First-principles data

crystal & symmetry & system & theory & result \\
\hline
FeRu2Al3 & P4/mmm & - & DFT-r2SCAN & worst-axis resistivity scaling figure of merit ρ0 × λ 22.5 ×10⁻¹⁶ Ω m² \\
Ag(111) on PtCoO2(01−12) (delafossite structure) & - & - & r2SCAN+rVV10 & W_sep 1.67 J/m2; adhesion work (no more than twice the surface energy of the metal) 1.67 J/m2; Young–Dupré contact angle 70 °; metal–substrate distance 2.03 Å \\
KMnNpTe₃ & P2₁/m, monoclinic & - & DFT-HSE06 & calculated bandgap energy 1.7 eV \\
C₁₈H₁₄CuN₈ & P1̄, triclinic & - & DFT-HSE06 & largest sphere-integrated Cu moment magnitude 0.76 μB \\
ordered GaSe₀.₅S₀.₅ & R3m, rhombohedral & +0.5% [11̄00] uniaxial strain & rVV10 & cell volume per atom 24 Å³ per atom \\
Co₃Rh₅ & P4/mmm, tetragonal & - & PET-OMat-S (machine-learned potential) & cell volume per atom 13 Å³ per atom \\
Au3Zn4 & R-3m & - & DFT-r2SCAN & colour parameter L* 90; a* value -1; colour coordinate b* 17; C*ab 17 \\
VNiAl2 & P4/mmm & - & DFT-r2SCAN & σ_abs/V for a small spherical nanoparticle in water at λ = 400–700 nm 13 μm²/μm³; σ_abs/V for a small spherical nanoparticle in water at λ = 700–1350 nm 4.9 μm²/μm³ \\